FeRuAl2 in P4/mmm, No. 123
functional: PBEsol+DMFT
largest paramagnetic-state d-shell local moment at long times: 1.011 μB
highest instantaneous on-site magnetic moment of the d electrons: 1.896 μB
mass enhancement factor: 2.018

C9H9N3O4 in P-1
functional: r2SCAN+rVV10
NN C–H separation: 1.08 Å
NN C–N separation: 1.15 Å
NN C–O separation: 1.22 Å
minimum N–N interatomic distance: 1.32 Å